Computed values

- TaNbMo6 [P4/mmm]: PET-OMat-S (machine-learned potential) volume 16 Å³/atom
- KScGe2Cl8 [P-1]: HSE06 calculated band gap 4.2 eV